Computed values

crystal & space group & system & theory & remark & result & experiment \\
\hline
Tl2InGaTe4 & I-42m & (110) surface & r²SCAN+rVV10 & - & surface energy 0.31 J m⁻² & - \\
tetragonal sodium metatantalate & - & - & r2SCAN meta-GGA & - & net magnetic moment μ 0.00 μB per atom & - \\
Fe10OF19 & P1 & - & r²SCAN+U & - & principal component of the electric field gradient at the oxygen site -3.55 ×10²¹ V/m²; EFG asymmetry parameter η at the O site 0.69; absolute value of eQV_zz/h at the oxygen nucleus 2.19 MHz; highest O NQR frequency 0.612 MHz & - \\
AgSi & Immm, no. 71 & - & HSEsol & - & frequency of the lowest Γ-point optical mode (negative values denote imaginary frequencies) 23.94 cm^-1 & - \\
Sr2RhIrGe2 & Ibam & - & r²SCAN+rVV10 & - & exfoliation energy (E$_{exf}$) 53.6 meV/Å^2; energy cost per atom of exfoliating a layer 154 meV/atom; Fermi-level DOS of the isolated layer 0.82 per eV per atom; work function of the layer 2.75 eV; net moment μ$_{net}$ of the free-standing layer 0.92 μB per formula unit & - \\
ditantalum silicide (101)/strontium(111) interface & - & - & r²SCAN+rVV10 & - & work of separation (WoS) 1.91 J m⁻²; work of adhesion W$_{ad}$ (at most 2γ_metal) 0.86 J m⁻²; equilibrium contact angle 0 degrees; equilibrium interface separation d$_{eq}$ 2.53 angstrom & - \\
Sr$_3$B$_2$S$_6$ & C2/c, no. 15 & neodymium replacing strontium (Nd$_\text{Sr}$), Wyckoff site 8f, x = 0.16, y = 0.49, z = 0.59 & r²SCAN with HSE06 band edges & further charges may be stable & number of unpaired electrons outside 4f shells in charge state +1 0.00; number of unpaired electrons outside 4f shells in charge state 0 1 & - \\
Cu$_2$BeGeTe$_4$ & I$\bar{4}$, no. 82 & at T = 600 K & r²SCAN+rVV10 & - & wavenumber below which modes carry 50% of the heat in a polycrystal with 100 nm grains 47 cm^-1; wavenumber below which modes carry 90% of the heat in a polycrystal with 100 nm grains 89 cm^-1 & - \\
YAgTeS & R-3m & - & r²SCAN+rVV10 & without LO-TO splitting & highest phonon wavenumber at q = 0 (without LO–TO splitting) 285 cm^-1 & - \\
Sc$_2$Mg$_2$Ni & I4/mmm, no. 139 & - & r2SCAN meta-GGA & - & mean atoms-in-molecules (AIM) charge on Sc 1.28 e; mean atoms-in-molecules (AIM) charge on Mg -0.22 e; mean atoms-in-molecules (AIM) charge on Ni -2.13 e & - \\
C$_{34}$H$_{22}$F$_4$ & P$\bar{1}$, no. 2 & - & r²SCAN+rVV10 shifted to the HSE06 gap & - & static refractive index n(0) 1.89; high-frequency relative permittivity 3.58; index of refraction at 589 nm 2.02; zero-frequency electronic birefringence Δn(0) 0.422; birefringence (λ = 589 nm) 0.597; Abbe value 6.2 & - \\
TiO(SO4)·H2O & P212121 & - & r2SCAN meta-GGA & - & hull distance 0.0 meV/atom; cohesive energy per atom 4.82 eV per atom; theoretical density 2.73 g/cm³ & density 2.71 g/cm³ (orthorhombic) \\
Ti5GaSn2 & I4/mcm & - & r2SCAN meta-GGA & - & heat of formation -0.46 eV per atom & - \\
Li16Ta2ON8 & R-3 & - & r2SCAN meta-GGA & - & √⟨u_c²⟩ of N at 298 K 0.077 angstrom; u$_{rms}$ of N perpendicular to c at 298 K 0.077 angstrom & - \\
Ti2Zn3Ga3 & Pmmm & - & r2SCAN meta-GGA & - & worst-axis ρ$_{0λ}$ 19.2 ×10⁻¹⁶ Ω m² & - \\
ScRh$_2$Si & I4/mmm, no. 139 & - & r2SCAN meta-GGA & - & real permittivity ε′ at 633 nm 8.8; dielectric loss factor ε″ at 633 nm wavelength 14 & - \\
Zr5NiSb3 & P63/mcm & - & HSE06 hybrid DFT & - & N(E) within ~0.4 eV of E$_F$ 0.510 states/eV per atom & - \\
Al$_2$WSiON$_4$ & P3m1, no. 156 & temperature: 300 & HSE06+D3 & - & lattice thermal conductivity along the c axis at room temperature (BTE, HSE06) 7.35 W m⁻¹ K⁻¹ & - \\
Ag$_3$NpSe$_4$ & C2/m, no. 12 & - & r2SCAN meta-GGA & - & density of electronic states at ε$_F$ 0.33 per eV per atom & - \\
Ru$_2$IrO$_6$ & P321, no. 150 & - & r2SCAN meta-GGA & - & stiffness coefficient c$_{11}$ 378 GPa; stiffness coefficient c$_{12}$ 237 GPa; stiffness coefficient c$_{13}$ 212 GPa; stiffness coefficient c$_{33}$ 254 GPa; stiffness coefficient c$_{44}$ 155 GPa; stiffness coefficient c$_{14}$ 20.0 GPa & - \\
a-Ti$_{26.6}$Nb$_{4.7}$Pb$_2$O$_{66.8}$ & - & - & r²SCAN+rVV10 & a learned potential made the glass & harmonic phonon specific heat at 500 K 0.690 kJ/(kg K); harmonic phonon specific heat at 600 K 0.715 kJ/(kg K) & - \\
monoclinic hafnium dioxide & - & tungsten–silicon defect pair (W$_\text{Hf}$–Si$_\text{Hf}$) & r2SCAN meta-GGA & some electrons of Si_Hf–W_Hf(-3) may be the host's own; some electrons of Si_Hf(-2) may be the host's own & binding energy (Si$_\text{Hf}^{-2}$ + W$_\text{Hf}^{-1}$ ⇌ (Si$_\text{Hf}$-W$_\text{Hf}$)$^{-3}$, isolated defects minus complex) -0.35 eV & - \\
La$_2$MgAg$_2$ & P4/mbm, no. 127 & - & r2SCAN meta-GGA & - & stiffness coefficient c$_{11}$ 63.0 GPa; stiffness coefficient c$_{12}$ 42.9 GPa; stiffness coefficient c$_{13}$ 47.9 GPa; stiffness coefficient c$_{33}$ 63.9 GPa; stiffness coefficient c$_{44}$ 21.5 GPa; stiffness coefficient c$_{66}$ 18.5 GPa & - \\
L11 NiCu & - & - & r2SCAN meta-GGA & - & density of electronic states at ε$_F$ 0.58 per eV per atom & - \\
amorphous Si56H44 at 1.948 g/cm³ & - & - & r²SCAN+rVV10 & a learned potential made the glass & harmonic phonon specific heat at 500 K 1.15 kJ/(kg K); harmonic phonon specific heat at 600 K 1.22 kJ/(kg K) & - \\
CoAsO$_4$ & Pnc2, no. 30 & - & r²SCAN+rVV10 & - & theoretical density 6.260 g/cm³; a-axis lattice constant 4.716 angstrom; lattice constant b 4.237 angstrom; lattice constant c 5.253 angstrom; minimum distance from Co to any other atom 1.867 angstrom & - \\
CrB-type LaGa & Cmcm, no. 63 & - & r2SCAN meta-GGA & - & saturation magnetization 0.018 T; P(E$_F$) 42 % & - \\
Zr$_2$Mn$_7$ & Cm, no. 8 & - & r2SCAN meta-GGA & - & saturation magnetization 0.43 T; P(E$_F$) 14 % & - \\
Hf2Pt3Au & P4mm & - & r2SCAN meta-GGA & - & unscreened Drude ħω_p 4.68 eV; lowest bare plasma energy over all polarisations 4.02 eV; lowest plasmon energy 11.67 eV; total solar absorptance of an opaque surface 54 %; visible light transmittance of a 10 nm film 40 %; width of the photon-energy range with hyperbolic dispersion 0.00 eV & - \\
Mg$_3$Ir$_4$Ge$_4$ & Immm, no. 71 & - & r2SCAN meta-GGA & - & colour parameter L* 75; a* value 2; b* (CIELAB color) 3; C* (CIELAB color) 4 & - \\
Ti$_2$SnS$_3$Se$_3$ & P3m1, no. 156 & constrained to the Hf$_2$SnS$_3$Se$_3$ lattice & rVV10 & - & frequency of the lowest Γ-point optical mode (negative values denote imaginary frequencies) 17.40 cm^-1 & - \\
Cu2HgSiSe4 & I-42m & - & r2SCAN meta-GGA & - & theoretical density 6.19 g/cm³; formation energy ΔE$_{cp}$ relative to the most competing phases -4 meV/atom; cohesive energy per atom 3.23 eV per atom & Cu2HgSiSe4 (wurtz-stannite, Pmn21): density 6.248 g/cm³ (300 K, X-ray) \\